Calculated properties

With r²SCAN+rVV10, we obtain for CH7NO (Pbca) a ΔE_hull of 82 meV atom⁻¹, a cohesion energy of 3.63 eV atom⁻¹ and a density of 1.10 g/cm3.
With r²SCAN+U+rVV10, we obtain for hexagonal FrVI₃ (#194) a ΔE_hull of 0.0 meV atom⁻¹, a density of 5.55 g/cm3 and a formation enthalpy with spin-orbit coupling of -1.181 eV atom⁻¹.
Calculations on triclinic C₁₆H₁₄Cl₂O₂ (#2) with r²SCAN+rVV10 yield a ΔE_hull of 223 meV atom⁻¹, a cohesion energy of 4.97 eV atom⁻¹ and a density of 1.49 g/cm3.
With r²SCAN+rVV10, we obtain for trigonal Cs₃RbCd₂Cl₈ (#164) a ΔE_hull of 97 meV atom⁻¹, a cohesion energy of 3.07 eV atom⁻¹ and a density of 3.26 g/cm3.